Task: estimate the rev-vdW-DF2 result for Pb2SnS2Se (P-3m1).
Answer: volume of the unit cell (6 atoms) 166.3 Å³

Task: estimate the r²SCAN+U result for Ru2WO6 (P321).
Answer: volume of the unit cell (27 atoms) 293.8 Å³ and volume per atom 10.88 Å³

Task: estimate the r²SCAN+D3(BJ)+SOC result for pyrite-type PtN2.
Answer: volume of the unit cell (12 atoms) 111.0 Å³

Task: estimate the PET-MAD-S 1.6 (machine-learned potential) result for MgZnSSe (Pmm2).
Answer: volume of the unit cell 90.89 Å³, number of formula units Z 1 and volume per atom 22.72 Å³

Q: What does r2SCAN meta-GGA give for K2ThP2 (potassium thorium phosphide) (P-3m1)?
A: The volume of the unit cell is 151.8 Å³ and the number of atoms in the cell is 5.

Q: What does DFT (PBEsol) give for Si3GeO8 (P-4)?
A: The volume of the unit cell is 183.6 Å³, the number of formula units Z is 1 and the volume per atom is 15.30 Å³.

Task: estimate the r2SCAN meta-GGA result for Zr2GeSeS4 (Pnma).
Answer: volume of the unit cell (Z = 4) 815.7 Å³ and volume per atom 25.49 Å³

Q: What does r2SCAN meta-GGA give for rock-salt HoTe (Fm-3m)?
A: The volume of the unit cell is 227.7 Å³, the number of formula units Z is 4 and the volume per atom is 28.46 Å³.

Task: estimate the HSE06 hybrid DFT result for Ca6In2O (Fm-3m).
Answer: volume of the unit cell 1003 Å³ and number of formula units Z 4

Q: What does DFT (PBE) give for PbSi4Ge5 (I-4m2)?
A: The volume of the unit cell is 477.4 Å³ and the number of formula units Z is 2.

Q: What does r²SCAN+rVV10 give for LaSiI (R-3m)?
A: The volume of the unit cell (hexagonal axes) is 549.9 Å³ and the number of formula units Z is 6.

Q: What does PET-MAD-S 1.6 (machine-learned potential) give for InGa2As3 (indium gallium arsenide) (Imm2)?
A: The volume of the unit cell is 295.2 Å³ and the number of atoms in the cell is 12.

Q: What does MACE-MPA-0 (machine-learned potential) give for Ti4GaGe (titanium gallium germanide) (P4/mmm)?
A: The volume of the unit cell is 96.87 Å³ and the number of atoms in the cell is 6.

Task: estimate the PBEsol+D3 result for half-Heusler LiZnP.
Answer: volume of the unit cell 179.3 Å³ and number of atoms in the cell 12

Q: What does r2SCAN meta-GGA give for Zn2As2O7 (C2/c)?
A: The volume of the unit cell (Z = 4) is 544.2 Å³.

Q: What does PET-OMAD-S (machine-learned potential) give for zinc-blende CdS?
A: The volume of the unit cell is 197.9 Å³ and the number of formula units Z is 4.

Task: estimate the r2SCAN meta-GGA result for intermetallic LiCoCu2 (P-6m2).
Answer: volume of the unit cell 46.52 Å³ and number of formula units Z 1

Task: estimate the PET-MAD-S 1.6 (machine-learned potential) result for Ti2NbN3 (I4/mmm).
Answer: volume of the unit cell 119.7 Å³ and number of atoms in the cell 12

Q: What does r²SCANh give for Sc18Mo2TeO36 (P-3)?
A: The volume of the unit cell (57 atoms) is 641.2 Å³.

Q: What does EAM (force field) give for intermetallic PdAu6 (P4/mmm)?
A: The volume of the unit cell (7 atoms) is 125.0 Å³ and the volume per atom is 17.85 Å³.

Task: estimate the PET-OMat-S (machine-learned potential) result for intermetallic TiV2Mn (Immm).
Answer: volume of the unit cell (8 atoms) 107.1 Å³

Q: What does r2SCAN meta-GGA give for SrRhF6 (strontium rhodium fluoride) (R-3) (remark: doubtful: two programs disagree under PBEsol)?
A: The volume of the unit cell (hexagonal axes) is 371.5 Å³ and the number of atoms in the cell is 24.

Task: estimate the r2SCAN meta-GGA result for ScNiGe (Pnma).
Answer: volume of the unit cell 184.7 Å³ and number of atoms in the cell 12

Task: estimate the r2SCAN meta-GGA result for Ca3IrO5 (calcium iridium oxide) (Pnma).
Answer: volume of the unit cell (36 atoms) 508.7 Å³